DFT results

Q: What does DFT-r2SCAN give for PrNd2Pm3N6 [C2/m]?
A: The NN Pm–N separation is 2.54 Å, the NN Nd–N separation is 2.57 Å and the NN Pr–N separation is 2.59 Å.

Q: What does r2SCAN+rVV10 give for KTlB2Cl8 [R-3, rhombohedral]?
A: The conduction-band effective mass is 3.20 m_0.

Q: What does r2SCAN+U shifted to the HSE06 gap give for FeB4O7 [P2_1/m, monoclinic]?
A: The photon energy hν at the 1 per micron onset of direct absorption is 4.47 eV, the theoretical absorption onset relative to the band gap is 0.46 eV, the photon energy hν at the 10 per micron onset of direct absorption is 7.30 eV, the α_direct at λ = 589 nm is 0.00 per μm and the η_max of an ideal 0.5 μm thick solar cell (direct transitions only) is 0.0 %.

Task: estimate the WC result for Fe6CoAl [P4/mmm].
Answer: density of states N(E) averaged over approximately E_F ± 0.2 eV 0.807 states/eV per atom, spin polarization near E_F -16.79 % and maximum site-projected spin moment 2.279 Bohr magnetons

Task: estimate the DFT-r2SCAN result for NiRuSi [Pnma].
Answer: average Bader volume of Ni 10.8 Å³, average Bader volume of Ru 15.0 Å³ and average Bader volume of Si 9.8 Å³

Task: estimate the DFT-r2SCAN result for Mn5Al [P4/mmm, tetragonal].
Answer: volumetric mass density 5.96 g/cm^3, energy relative to the most stable decomposition products 38 meV atom⁻¹, atomisation energy per atom 3.38 eV/atom and density of states at the Fermi level 0.67 per eV per atom

Q: What does DFT-r2SCAN give for Be4SiN4 [Pmma]?
A: The E_form is -1.26 eV/atom.

Q: What does DFT-r2SCAN give for KPt2F11 [Ibam, orthorhombic]?
A: The E_coh (SOC) is 3.18 eV/atom.

Q: What does r2SCAN+rVV10 give for Cu2InSnSe4 [I-42m]?
A: The T_vis of a 10 nm film is 55 %, the hyperbolic bandwidth is 0.22 eV and the average interband ε₂ between 800 and 2500 nm is 4.8.

Q: What does r2SCAN+D3(BJ) give for C8H8Br4 [P2_1/c, monoclinic] (+2.25% biaxial strain in the (001) plane, other dimensions held)?
A: The harmonic average of the effective mass of holes over crystal directions is 1.645 m_0, the elastic strain energy is 0.945 meV atom⁻¹ and the average in-plane normal stress (+ tensile, − compressive) is 0.478 GPa.

Task: estimate the r2SCAN+rVV10 result for shcherbinaite (vanadium pentoxide) (at 600 K).
Answer: κ-weighted median phonon group velocity for transport along the most conductive direction 3.1 km/s and median lifetime of the phonons responsible for heat conduction along the easiest heat-flow direction 1.5 ps

Q: What does DFT-r2SCAN give for LaTcSi [P4/nmm]?
A: The real part ε_1 of the complex permittivity for 633 nm light is 5.1 and the ε″(633 nm) is 14.

Task: estimate the DFT-HSE06 result for KFeHBP2O9 [P-1, triclinic].
Answer: magnitude of the largest Fe magnetic moment within atomic spheres 4.10 Bohr magnetons

Q: What does DFT-PBEsol give for NaTlS [P3m1, trigonal] (remark: without LO-TO splitting)?
A: The ω_max(Γ) is 214 cm-1.

Q: What does r2SCAN+rVV10 give for Ca2Sb3 [Pnna]?
A: The theoretical E_g (with SOC) is 0.00 eV.

Measurements on Cu on C (graphite) find a work of adhesion of 0.315 J/m² (liquid metal, contact angle).
Q: What does r2SCAN+rVV10 give for Cu(001) on C(110) (diamond structure) (remark: this method failed its lab check)?
A: The separation work is 3.52 J/m^2, the work of adhesion (limited to the metal's work of cohesion) is 3.52 J/m^2 and the contact angle (CA) is 42 °.